According to r2SCAN meta-GGA, V2RhPd2Pt (Pmc2_1) has a states at the Fermi level per eV per atom of its element (V 3d) of 1.31, a states at the Fermi level per eV per atom of its element (Rh 4d) of 0.68, a states at the Fermi level per eV per atom of its element (Pd 4d) of 0.35 and a states at the Fermi level per eV per atom of its element (Pt 5d) of 0.39. At the r2SCAN+U level, BaPbCu2F8 (I422) shows a calculated band gap of 3.16 eV. According to r2SCAN meta-GGA, PbPtCrO6 (P-31c) has an energy above hull of 167 meV/atom, a cohesive energy of 4.44 eV/atom, a density of 8.78 g/cm³ and a formation energy with spin-orbit coupling of -1.199 eV/atom. At the r2SCAN meta-GGA level, La3Y7 (C2/m) shows a resistivity times mean free path along worst axis of 55.0 ×10⁻¹⁶ Ω m².